DFT results

## Na3Li2InO4 (C2, No. 5)
GAM results
remark: doubtful: it includes the strain energy of another functional's geometry
Li5InO4–Na5InO4 mixing energy (C2/m endmembers as reference): 47.65 meV atom⁻¹